Computed values

Calculations on Ba2CuAgF12 (C2/m) with SG4 yield a volume of the unit cell of 457.9 Å³ and a number of atoms in the cell of 32.
With rSCAN, we obtain for tetragonal PbCdSTe (P4/mmm, #123) a unit cell volume of 111.9 Å³ and a number of formula units Z of 1.
Calculations on monoclinic lithium silver bismuth selenide Li₂AgBiSe₃ (Cc, #9) with r²SCAN+rVV10 yield a unit cell volume (28 atoms) of 644.8 Å³.
Calculations on tetragonal yttrium nickel mercury silicide YNiHgSi₂ (I-4m2, #119) with LAK yield a cell volume V (Z = 2) of 178.2 Å³.